Calculated properties

[r²SCAN+rVV10] C13H9Cl2N5 (P-1): mean Bader charge (C) = 0.19 e, mean Bader charge (H) = 0.13 e, mean Bader charge (N) = -0.63 e, mean Bader charge (Cl) = -0.23 e
[r²SCAN+rVV10] AgBiTe2 (Pnma): mean Bader charge (Ag) = 0.19 e, mean Bader charge (Bi) = 0.80 e, mean Bader charge (Te) = -0.50 e
[r2SCAN] CaPtIn3 (Pnma): mean Bader charge (Ca) = 1.39 e, mean Bader charge (Pt) = -1.48 e, mean Bader charge (In) = 0.03 e
[r²SCAN+rVV10] ordered CaAs0.5P0.5 (P-6m2): mean Bader charge (Ca) = 1.42 e, mean Bader charge (As) = -1.41 e, mean Bader charge (P) = -1.43 e
[r²SCAN+rVV10] C9H4CoN2O4 (P2_1/c): mean Bader charge (Co) = 1.40 e, mean Bader charge (C) = 0.59 e, mean Bader charge (O) = -1.26 e, mean Bader charge (N) = -1.34 e, mean Bader charge (H) = 0.24 e
[r2SCAN] NiCu2 (C2/m): mean Bader charge (Ni) = -0.05 e, mean Bader charge (Cu) = 0.03 e
[r2SCAN] Pd7GaAs2 (I4/mmm): mean Bader charge (Pd) = -0.14 e, mean Bader charge (Ga) = 0.68 e, mean Bader charge (As) = 0.14 e
[r²SCAN+rVV10] C14H28Co3N6O20P4 (P-1): mean Bader charge (N) = -1.29 e, mean Bader charge (H) = 0.35 e, mean Bader charge (Co) = 1.43 e, mean Bader charge (C) = 0.51 e, mean Bader charge (P) = 3.65 e, mean Bader charge (O) = -1.41 e
[r2SCAN] Cu10Co4MnSn5S20 (I-4): mean Bader charge (Cu) = 0.55 e, mean Bader charge (Co) = 0.89 e, mean Bader charge (Mn) = 1.20 e, mean Bader charge (Sn) = 1.51 e, mean Bader charge (S) = -0.89 e
[r²SCAN+rVV10] ordered ThSb0.5As0.25P0.25 (P2/m): mean Bader charge (Th) = 1.76 e, mean Bader charge (Sb) = -1.59 e, mean Bader charge (As) = -1.85 e, mean Bader charge (P) = -2.01 e
[r2SCAN] kappa-phase Zr9Mo4B: mean Bader charge (Zr) = 0.83 e, mean Bader charge (Mo) = -1.31 e, mean Bader charge (B) = -2.25 e
[r²SCAN+rVV10] PdPtBi4 (P4/mmm): mean Bader charge (Pd) = -0.54 e, mean Bader charge (Pt) = -0.91 e, mean Bader charge (Bi) = 0.36 e
[r²SCAN+rVV10] Ca5P2 (C2/c): mean Bader charge (P) = -2.32 e
[r2SCAN] Ba2CaAg6 (P6/mmm): mean Bader charge (Ba) = 1.26 e, mean Bader charge (Ca) = 1.44 e, mean Bader charge (Ag) = -0.66 e
[r2SCAN] W2Fe5SiB2 (P4/mbm): mean Bader charge (W) = 0.77 e, mean Bader charge (Fe) = -0.10 e, mean Bader charge (Si) = 0.24 e, mean Bader charge (B) = -0.63 e
[r2SCAN] Nd2Cu2Cd (Cmmm): mean Bader charge (Nd) = 1.34 e, mean Bader charge (Cu) = -0.88 e, mean Bader charge (Cd) = -0.92 e
[r²SCAN+U] MnSc2VO6 (P1): mean Bader charge (Mn) = 1.55 e, mean Bader charge (Sc) = 2.10 e, mean Bader charge (V) = 2.18 e, mean Bader charge (O) = -1.32 e
[r2SCAN] SrPt4Ge2 (P42/mnm): mean Bader charge (Sr) = 1.41 e, mean Bader charge (Pt) = -0.58 e, mean Bader charge (Ge) = 0.46 e
[r2SCAN] FeAl3 (Cmcm): mean Bader charge (Fe) = -3.80 e, mean Bader charge (Al) = 1.27 e
[r2SCAN] CaScMg2 (P4/mmm): mean Bader charge (Ca) = 1.20 e, mean Bader charge (Sc) = 0.77 e, mean Bader charge (Mg) = -0.99 e
[r2SCAN] HfCuSn (P6_3mc): mean Bader charge (Hf) = 1.29 e, mean Bader charge (Cu) = -0.58 e, mean Bader charge (Sn) = -0.72 e
[r²SCAN+U] Co3OF5 (P2_1): mean Bader charge (Co) = 1.63 e, mean Bader charge (O) = -1.04 e, mean Bader charge (F) = -0.77 e
[r2SCAN] ZrMn2GeC (Cmcm): mean Bader charge (Zr) = 1.87 e, mean Bader charge (Mn) = 0.44 e, mean Bader charge (Ge) = -0.95 e, mean Bader charge (C) = -1.81 e
[r2SCAN] Hf2AuZn6 (P-3m1): mean Bader charge (Hf) = 1.40 e, mean Bader charge (Au) = -1.23 e, mean Bader charge (Zn) = -0.26 e